Calculated properties

Q: What does G₀W₀@r2SCAN give for BeSiN2 (P41212)?
A: The calculated min. direct gap (G0W0, incl. SOC) is 7.56 eV and the calculated G₀W₀+SOC gap difference Eg(direct) − Eg(fundamental) is 0.24 eV.

Task: estimate the r2SCAN+rVV10 result for C15H10BrHgI2N3O (P21/m).
Answer: N 2p electron count per atom (filled states) 3.4, VBM-referenced center of mass of the occupied N 2p partial DOS -5.16 eV, H 1s electron count per atom (filled states) 0.7, VBM-referenced center of mass of the occupied H 1s partial DOS -6.32 eV, I 5p electron count per atom (filled states) 5.4 and VBM-referenced center of mass of the occupied I 5p partial DOS -1.55 eV

Task: estimate the HSEsol result for Cd31SnSe24S8 (Cm).
Answer: calculated E_gap with SO coupling 0.95 eV

Q: What does GFN1-xTB (tight binding) give for A15 W (-0.5% uniaxial strain parallel to [110])?
A: The E(ε) − E(0) is 0.142 meV per atom and the σ (uniaxial, tension positive) is -0.525 GPa.

Q: What does r²SCAN give for K3BaTcSb3F24(110) (Pmm2)?
A: The γ_surf is 0.54 J m-2.

Task: estimate the r2SCAN with HSE06 band edges result for a Cr_Nb center in SrBi2Nb2O9 (Cmc21).
Answer: PL band width W(300 K) for hole capture by the -1 state 0.61 eV

Task: estimate the HSE06 result for BaRuRhP2(100) (I-4m2) (7.9 Å slab).
Answer: work function φ 4.12 eV

Q: What does r²SCAN give for Ba2Sc2Mg15 (R-3m)?
A: The Ba 5d contribution to N(EF) in states per eV per Ba atom is 1.15 and the Sc 3d contribution to N(EF) in states per eV per Sc atom is 1.62.